Computed values

hexagonal Fe2Mn7 [P-62m]
functional: PET-OMat-S (machine-learned potential)
unit cell volume (Z = 1): 97.11 Å³

cubic TaAlCu4 [F-43m]
functional: PET-OMat-S (machine-learned potential)
unit cell volume: 321.5 Å³
number of formula units Z: 4

Ba11Bi10 [I4/mmm]
functional: r2SCAN+rVV10
unit cell volume: 3455 Å³
number of formula units Z: 4
volume per atom: 41.13 Å³

orthorhombic CaAg [Cmcm]
functional: DFT (PBEsol)
unit cell volume (Z = 4): 206.9 Å³

LuLaIr6B4 [P6/mmm]
functional: DFT (PBE)
unit cell volume: 165.3 Å³
number of formula units Z: 1

SrZrSeO6 [P312]
functional: DFT (PBEsol)
unit cell volume (9 atoms): 124.8 Å³

rhombohedral La4Mg3Sn [R-3m]
functional: DFT (r2SCAN)
unit cell volume (hexagonal axes): 748.8 Å³
number of formula units Z: 3

tetragonal InSnSb [I4mm]
functional: SCAN+rVV10
unit cell volume: 160.7 Å³
number of atoms in the cell: 6

gamma-triphosphorus pentanitride
functional: MACE-MPA-0+D3(BJ) (machine-learned potential)
unit cell volume: 146.7 Å³
number of atoms in the cell: 16

RuNiIrAl2 [I4mm]
functional: DFT (PBE)
unit cell volume: 135.2 Å³
number of atoms in the cell: 10
volume per atom: 13.52 Å³

cubic In4P3Bi [P-43m]
functional: MS2
unit cell volume (8 atoms): 227.2 Å³

tetragonal Ba3In2O5F2 [I4/mmm]
functional: DFT (PBEsol)
unit cell volume: 395.0 Å³
number of atoms in the cell: 24

monoclinic Pd2PtC2 [C2]
functional: DFT (r2SCAN)
unit cell volume (20 atoms): 250.6 Å³

trigonal Mg2CdZnO4 [P3m1]
functional: optPBE-vdW
unit cell volume: 107.3 Å³
number of atoms in the cell: 8

trigonal Sr3Al2SnO9 [P-3m1]
functional: DFT (r2SCAN)
unit cell volume: 176.5 Å³
number of atoms in the cell: 15

tetragonal MoRhAl2 [P4/mmm]
functional: DFT (r2SCAN)
unit cell volume: 56.62 Å³
number of atoms in the cell: 4